## Ba2SnTaO6 [I4/m]
r²SCAN results
CIELAB lightness L*: 35
a* coordinate in CIELAB color space: -3
b* (CIELAB color): -12
CIELAB chroma: 12

## Ag2RbPSe4 [#23]
r2SCAN+rVV10 results
distance to the convex hull: 13 meV per atom
atomisation energy per atom: 3.15 eV atom⁻¹
density: 5.11 g/cm^3

## Ba2CaCuCr2F14 [C2/c]
r2SCAN+U results
formation energy from the elements: -3.46 eV atom⁻¹

## Al2C [#148]
r²SCAN results
net magnetic moment μ: 0.00 μB per atom

## TiFeNiPt [Pmmm]
r²SCAN results
absorption cross section per unit volume of a small sphere in water from 400 to 700 nm: 8.7 μm²/μm³
absorption cross section per unit volume of a small sphere in water from 700 to 1350 nm: 2.1 μm²/μm³

## CrW8 [#139]
r²SCAN results
bare plasma frequency ω_pl: 6.35 eV
Fermi velocity v_F (rms): 7.80 ×10⁵ m/s
resistivity–mean free path product (ρλ): 10.0 ×10⁻¹⁶ Ω m²
ħω_p,min: 6.27 eV
largest principal plasma frequency: 6.51 eV
resistivity scaling figure of merit ρλ for the best axis: 9.43 ×10⁻¹⁶ Ω m²

## MgCu2-type W2Zr
PBEsol+SOC results
plasma energy ħω_p: 4.6 eV
root mean square electron velocity on the Fermi surface: 0.56 ×10⁶ m/s
spin-summed density of states at the Fermi energy: 0.47 per eV per atom
EPC constant λ: 0.22
transport EPC parameter: 0.22
energy below which phonons contribute 50% of the transport coupling constant λ_tr: 18 meV

## zinc-blende SiGe, B incorporated on the Si sublattice neighboring a Ge vacancy defect, ordered alloy structure
HSE results
remark: B_Si–v_Ge(-1) can rearrange into a lower defect; B_Si(-1) can rearrange into a lower defect; v_Ge(0) can rearrange into a lower defect
E_b for (B(Si)-v(Ge))⁻¹ formed from B(Si)⁻¹ + v(Ge)⁰ (positive if bound): 0.14 eV